Simulation summary

Within r²SCAN-L, ordered W0.625Mo0.375 (Im-3m, #229) is found to have a unit cell volume (16 atoms) of 255.9 Å³.
Within vdW-DF, ordered Mg2Si0.5Ge0.5 (P4/mmm, #123) is found to have a unit cell volume of 135.0 Å³ and a number of atoms in the cell of 6.
Within AM05, RuFe (P4/nmm, #129) is found to have a unit cell volume of 96.08 Å³ and a number of formula units Z of 4.
Within DFT (PBEsol), PtCo4Si5 (P4/m, #83) is found to have a unit cell volume (Z = 1) of 111.6 Å³.
Al2Mo2Ti (P4/mbm, #127) was studied in hybrid DFT (HSE06), where its unit cell volume (10 atoms) equals 152.7 Å³.
In12MgLa3 (P4/mmm, #123) was studied in DFT (r2SCAN), where its unit cell volume (16 atoms) equals 422.2 Å³.
Li3AgCl4 (I-42m) was studied in PBEsol+D3, where its unit cell volume equals 334.2 Å³ and its number of formula units Z equals 2.
InTi (Pmma, #51) was studied in DFT (r2SCAN), where its unit cell volume (Z = 2) equals 77.88 Å³ and its volume per atom equals 19.47 Å³.